Computed values

| formula | space group | system | method | remark | result | experiment |
|---|---|---|---|---|---|---|
| MgTi2Pt3 | P4/mmm | - | r2SCAN meta-GGA | - | states at the Fermi level 0.44 per eV per atom | - |
| glassy Al-Si-O-N (cation ratio Al:Si = 65:35, N/(N+O) = 0.2) | - | - | r2SCAN+rVV10 | a learned potential made the glass | density 3.001 g/cm³; Young's modulus 149.157 GPa; mean coordination of the cations 4.373; mean bond length 1.786 Å; formation energy -2.694 eV/atom | - |
| Cl5InK4 | No. 12 | - | HSE06 hybrid DFT | - | theoretical band gap 4.47 eV | - |
| MnRh6V3 | No. 11 | - | r2SCAN meta-GGA | - | volume 13.6 Å³ per atom | - |
| glassy indium gallium aluminum oxide (Ga/(In+Ga+Al) = 0.22, Al/(In+Ga+Al) = 0.19) | - | - | r2SCAN+rVV10 | a learned potential made the glass | density 5.876 g/cm³; Young's modulus 111.406 GPa; mean coordination of the cations 5.121; mean bond length 2.042 Å; formation energy -2.085 eV/atom | - |
| AgF6Tc | No. 148 | - | r2SCAN meta-GGA | - | log moment slope with log volume -0.28; hydrostatic bulk modulus 20.5 GPa | - |
| Be4S5Zn | No. 160 | - | r2SCAN meta-GGA | without LO-TO splitting | top optical phonon 652 cm⁻¹ | - |
| Mg4Mn5O18Te3 | No. 15 | - | r2SCAN+U shifted to the HSE06 gap | - | theoretical onset above band gap 0.72 eV; onset of direct absorption at 10 per μm 4.78 eV; direct absorption at 589 nm 0.00 per μm; efficiency of an ideal solar cell 0.5 μm thick by direct absorption 3.4 % | - |
| Ni9InGe2 | P4/mmm | - | r2SCAN meta-GGA | - | reflectance (450 nm) 58 %; reflectance (550 nm) 68 %; reflectance (633 nm) 70 %; reflectance (650 nm) 70 % | - |
| Ge3Nd2Zn6 | No. 189 | conduction-band electrons | r2SCAN + spin-orbit coupling | The undoped crystal's own electrons and holes change the coefficient by 10 μV/K or more up to 10²¹ per cm³ at 300 K, up to 10²¹ at 600 K and up to 10²¹ at 900 K, and the second set's often at heavier doping and lower temperature too. Those values hang on the overlap, and on giving electrons and holes the same relaxation time. r2SCAN can close a real gap | highest power factor over relaxation time (300 K) 2.6 ×10¹⁰ W/(m K² s); highest power factor over relaxation time (600 K) 6.0 ×10¹⁰ W/(m K² s); highest power factor over relaxation time (900 K) 6.9 ×10¹⁰ W/(m K² s) | - |
| chalcopyrite zinc tin arsenide | - | - | r2SCAN+rVV10 | - | density 5.55 g/cm³; cohesive energy 3.07 eV/atom | density 5.53 g/cm³ (chalcopyrite, pycnometric) |
| BaSn2Sr3Te6 | No. 1 | - | r2SCAN meta-GGA | - | energy of formation -1.42 eV per atom | - |